DFT results

| Formula | Symmetry | Functional | Wavelength (dip in reflectance) [nm] | Reflectance (dip in reflectance) [%] |
|---|---|---|---|---|
| Mo1 Ta7 | Pmmm | r²SCAN | 560 | 44 |
| CaZnGe | Pnma | r²SCAN | 620 | 50 |
| Nb1 Se3 | Cmcm | r²SCAN+rVV10 | 500 | 31 |
| Y2AuB2 | Cmmm | r²SCAN | 390 | 32 |
| Mn2 Te3 | P63/mcm | r²SCAN | 390 | 30 |
| Pd1 Ru2 Sc3 Sn3 | P-62m | r²SCAN | 570 | 46 |
| Co2NiAl4 | R-3m | r²SCAN | 400 | 31 |
| Ba1 Cu2 Eu1 Sb2 | P-3m1 | r²SCAN+rVV10 | 400 | 32 |